Computed values

BaRhSbO6 (space group P-31c) was studied in MS0 (remark: doubtful), where its CBM effective mass equals 4.06 m0. Ti2PS10 (space group P21212) was studied in r²SCAN+rVV10, where its energy above the convex hull equals 8 meV atom⁻¹, its E_coh equals 4.16 eV/atom and its ρ equals 2.39 g cm⁻³. Within r²SCAN, LaScZn2Ga2 (space group P-3m1) is found to have a cell volume per atom of 20 Å^3/atom. CsKNbSeS2 (space group P-1) was studied in r²SCAN+rVV10, where its energy separation between the two highest valence bands equals 1.40 eV. Zr8NS2 (space group C2/m) was studied in r²SCAN, where its average Bader volume per Zr atom equals 19.3 Å³, its average Bader volume per N atom equals 12.7 Å³ and its average Bader volume per S atom equals 20.3 Å³. NaLiHSiB3O8 (space group P21/c) was studied in r²SCAN, where its C33 equals 135 GPa, its C44 equals 34.4 GPa and its C66 equals 30.6 GPa. The (101) face of KGeNbO5 (space group P-1) was studied in r²SCAN+rVV10, where its surface energy equals 1.0 J/m2. SrCu2Zn (space group R3m) was studied in r²SCAN, where its average Bader charge of Sr equals 1.34 e, its average Bader charge of Cu equals -0.51 e and its average Bader charge of Zn equals -0.33 e. Within PBEsol+DMFT, TiMoCo3Pt3 (space group P-4m2) (-2.25% biaxial strain in the (001) plane, other dimensions held) is found to have a largest long-lived d-shell local moment in the paramagnetic state of 0.816 μB, a max. d-shell μ_inst of 1.771 μB and a quasiparticle mass renormalisation of 1.747. Within r²SCAN+rVV10, Mn2SnS6 (space group C2/m) is found to have a S a-axis RMS displacement at 298 K of 0.103 Å, an RMS atomic displacement (S, b axis, 298 K) of 0.088 Å and a S c-axis RMS displacement at 298 K of 0.100 Å. Within PBEsol, Cs2PbBr4 (space group C2/m) (+1% biaxial strain in the (010) plane) is found to have a minimum optical phonon frequency ω_min at the Γ point (imaginary modes negative) of 36.47 cm^-1, a mean clamped-ion dielectric constant of 3.715 and a long-wavelength index of refraction (isotropic average) of 1.927. Within r²SCAN, RhO(OH) (space group Pmn21) is found to have a constant-volume specific heat (Cv, 298 K) of 0.395 J/g·K. cubic ScAl3(100) on top of hexagonal close-packed Lu(0001), fit 3 was studied in r²SCAN+rVV10, where its W_sep equals 3.00 J/m2, its minimum interfacial distance equals 2.85 Å and its contact potential difference (CPD) equals 0.765 eV. Ir6ZnGa5 (space group Cmmm) was studied in r²SCAN, where its shortest Ir–Ga distance equals 2.59 Å and its shortest Ir–Zn distance equals 2.63 Å. Within r²SCAN+U, Ba3Mn2TiO9 (space group P63/mmc) is found to have a modulus of rigidity of 93.1 GPa, a Young's modulus of 231 GPa, a Poisson's ratio σ of 0.24, a ρ of 6.22 g cm⁻³, a K of 149 GPa and a universal anisotropy index A^U of 0.10. Ba2Zr3O8 (space group C2/m) was studied in r²SCAN, where its mean on-site force constant Φ_ii of Ba equals 110 N/m, its mean on-site force constant Φ_ii of Zr equals 352 N/m and its mean on-site force constant Φ_ii of O equals 173 N/m. Within r²SCAN, LiBO2 (space group I-42d) is found to have a static dielectric constant ε_0 of 8. Ba6Bi2ON (space group Fm-3m) was studied in r²SCAN+rVV10, where its unscreened plasma energy of the conduction electrons equals 2.56 eV, its lowest bulk plasmon energy equals 9.11 eV, its α_s (opaque sample) equals 69 %, its fraction of daylight transmitted by a 10-nm-thick film equals 51 % and its average imaginary part of the interband relative permittivity (800–2500 nm) equals 4.4. C15H12BrNO (space group P21) was studied in r²SCAN+SOC, where its r2SCAN+SOC band gap equals 2.01 eV. Within r²SCAN, Hf4Co7Si6 (space group Im-3m) is found to have a CIELAB lightness L* of 77, a CIELAB a* of 6, a b* value of 1 and a C*_ab of 6. Within HSE06, ordered BeCd0.5Zn0.5SeS (space group C2) is found to have a minimum optical phonon frequency ω_min at the Γ point (imaginary modes negative) of 90.76 cm^-1. Within r²SCAN, Mg6Ni5Cu (space group Cmmm) is found to have an orbital-resolved DOS at E_F for Ni 3d (eV⁻¹ per Ni atom) of 0.45 and an orbital-resolved DOS at E_F for Cu 3d (eV⁻¹ per Cu atom) of 0.073. Within r²SCAN, Sc2Zr2Rh3 (space group R-3m) is found to have an orbital-resolved DOS at E_F for Sc 3d (eV⁻¹ per Sc atom) of 0.47, an orbital-resolved DOS at E_F for Zr 4d (eV⁻¹ per Zr atom) of 0.62 and an orbital-resolved DOS at E_F for Rh 4d (eV⁻¹ per Rh atom) of 0.16. Within r²SCAN, Ag2RuF6 (space group P4/mnc) is found to have a ρ of 5.42 g cm⁻³. Within r²SCAN, La2IrSi2 (space group C2/m) is found to have a calculated electronic band gap of 0.0 eV. Within LDA, SrMgAu2Zn2 (space group P-3m1) (remark: doubtful: it includes the strain energy of another functional's geometry) is found to have a formation energy from the elements of -0.5 eV/atom. Within HSE06, Gd2La2ON3 (space group Pm) is found to have a cell volume per atom of 17 Å^3/atom. Within r²SCAN shifted to the HSE06 gap, Am3NbO6 (space group P21/c) is found to have a refractive index in the long-wavelength limit of 3.26, an ion-clamped dielectric constant of 10.6, an index of refraction n for 589 nm light of 3.04, a long-wavelength Δn of 0.769, a 589 nm birefringence of 0.615 and a direct-transition absorption onset at α = 1 × 10⁴ cm⁻¹ of 1.06 eV. Within r²SCAN, beta-PbO (space group Pbcm) is found to have a hole polaron binding energy (Fröhlich model) of 268 meV and an electron Fröhlich polaron binding energy of 58 meV. Within r²SCAN, CaYCuZn (space group P4mm) is found to have a bulk modulus K of 50 GPa. Within r²SCAN+U, NaHg2UCl6 (space group Fm-3m) is found to have an energy above the convex hull of 152 meV atom⁻¹ and a ρ of 4.60 g cm⁻³. Li2MnIrO6 (space group C2) was studied in r²SCAN+U shifted to the HSE06 gap, where its calculated blueshift of the absorption onset from the bandgap equals 0.14 eV, its direct-transition absorption onset at α = 10 × 10⁴ cm⁻¹ equals 2.58 eV, its direct absorption coefficient at 589 nm equals 7.3 per μm and its ideal solar cell efficiency η (thickness L = 0.5 μm, direct absorption) equals 20.9 %.